Ti2Se in P4/nmm was studied in DFT-r2SCAN, where its resistivity times mean free path, ρλ (along c) equals 236.0 10⁻¹⁶ Ω m².
Within DFT-r2SCAN, Pt3P2 in P-4m2 (on the lattice of Rh3P2) is found to have a resistivity times mean free path, ρλ (along c) of 15.74 10⁻¹⁶ Ω m².
LaPtGe in P63/mmc was studied in DFT-PBEsol, where its resistivity times mean free path, ρλ (along c) equals 10.31 10⁻¹⁶ Ω m².
Within DFT-r2SCAN, IrNiCuAl3 in P4mm, #99 (remark: doubtful) is found to have a resistivity times mean free path, ρλ (along c) of 33.62 10⁻¹⁶ Ω m².